First-principles data

Q: What does DFT-PBE give for F2 Pb1 (Fm-3m, No. 225)?
A: The Pb-s weight at the VB edge is 30 %.